Calculated properties

Task: estimate the r²SCAN result for Rh4B3 (R-3m).
Answer: imaginary part of the interband dielectric function at 0.5 eV 57, imaginary part of the interband dielectric function at 0.75 eV 21, imaginary part of the interband dielectric function at 1 eV 25, imaginary part of the interband dielectric function at 1.25 eV 28, imaginary part of the interband dielectric function at 1.5 eV 25 and imaginary part of the interband dielectric function at 2 eV 17

Q: What does r²SCAN give for MgZn6Ga (Pmm2)?
A: The imaginary part of the interband dielectric function at 3 eV is 9.9 and the imaginary part of the interband dielectric function at 5 eV is 1.8.

Q: What does r2SCAN+rVV10 give for La6GeAs3P2 (C2/m)?
A: The imaginary part of the interband dielectric function at 0.5 eV is 20, the imaginary part of the interband dielectric function at 0.75 eV is 15, the imaginary part of the interband dielectric function at 1 eV is 9.7, the imaginary part of the interband dielectric function at 1.25 eV is 9.2, the imaginary part of the interband dielectric function at 1.5 eV is 8.8 and the imaginary part of the interband dielectric function at 2 eV is 7.5.

Q: What does r²SCAN give for PtAg5 (Cmmm)?
A: The imaginary part of the interband dielectric function at 3 eV is 6.7 and the imaginary part of the interband dielectric function at 5 eV is 4.3.

Task: estimate the r²SCAN result for Mg4AgIn3 (P4/mmm).
Answer: imaginary part of the interband dielectric function at 3 eV 7.6 and imaginary part of the interband dielectric function at 5 eV 2.1

Q: What does r²SCAN give for fcc Ir?
A: The imaginary part of the interband dielectric function at 0.5 eV is 47, the imaginary part of the interband dielectric function at 0.75 eV is 51, the imaginary part of the interband dielectric function at 1 eV is 42, the imaginary part of the interband dielectric function at 1.25 eV is 37, the imaginary part of the interband dielectric function at 1.5 eV is 33 and the imaginary part of the interband dielectric function at 2 eV is 34.

Task: estimate the r²SCAN result for La3Au2Si3 (Cmcm).
Answer: imaginary part of the interband dielectric function at 3 eV 12 and imaginary part of the interband dielectric function at 5 eV 9.0

Task: estimate the r²SCAN result for Rh4Ir (I4/m).
Answer: imaginary part of the interband dielectric function at 3 eV 16 and imaginary part of the interband dielectric function at 5 eV 3.9

Task: estimate the r²SCAN result for CaPtZn2Si (Imm2).
Answer: imaginary part of the interband dielectric function at 3 eV 6.9 and imaginary part of the interband dielectric function at 5 eV 6.6

Task: estimate the r²SCAN result for Ca6Ag2Zn (Fmmm).
Answer: imaginary part of the interband dielectric function at 0.5 eV 46, imaginary part of the interband dielectric function at 0.75 eV 19, imaginary part of the interband dielectric function at 1 eV 16, imaginary part of the interband dielectric function at 1.25 eV 15, imaginary part of the interband dielectric function at 1.5 eV 14 and imaginary part of the interband dielectric function at 2 eV 3.9

Q: What does r²SCAN give for La3NiPt2ZnSn2 (Amm2)?
A: The imaginary part of the interband dielectric function at 0.5 eV is 40, the imaginary part of the interband dielectric function at 0.75 eV is 32, the imaginary part of the interband dielectric function at 1 eV is 35, the imaginary part of the interband dielectric function at 1.25 eV is 33, the imaginary part of the interband dielectric function at 1.5 eV is 30 and the imaginary part of the interband dielectric function at 2 eV is 18.

Q: What does r²SCAN give for MgCuP (P-62m)?
A: The imaginary part of the interband dielectric function at 3 eV is 23 and the imaginary part of the interband dielectric function at 5 eV is 11.

Q: What does r²SCAN give for MgCuAu2 (P4/mmm)?
A: The imaginary part of the interband dielectric function at 0.5 eV is 44, the imaginary part of the interband dielectric function at 0.75 eV is 14, the imaginary part of the interband dielectric function at 1 eV is 9.3, the imaginary part of the interband dielectric function at 1.25 eV is 7.0, the imaginary part of the interband dielectric function at 1.5 eV is 6.3 and the imaginary part of the interband dielectric function at 2 eV is 7.0.

Task: estimate the r2SCAN+rVV10 result for Ba3SnO (Imma).
Answer: imaginary part of the interband dielectric function at 3 eV 7.2 and imaginary part of the interband dielectric function at 5 eV 4.6

Q: What does r²SCAN give for Mn2Rh6B (Fm-3m)?
A: The imaginary part of the interband dielectric function at 0.5 eV is 166, the imaginary part of the interband dielectric function at 0.75 eV is 92, the imaginary part of the interband dielectric function at 1 eV is 64, the imaginary part of the interband dielectric function at 1.25 eV is 39, the imaginary part of the interband dielectric function at 1.5 eV is 28 and the imaginary part of the interband dielectric function at 2 eV is 18.

Q: What does r²SCAN give for Ca2Rh4Ga3Sn (P-4m2)?
A: The imaginary part of the interband dielectric function at 3 eV is 7.6 and the imaginary part of the interband dielectric function at 5 eV is 4.6.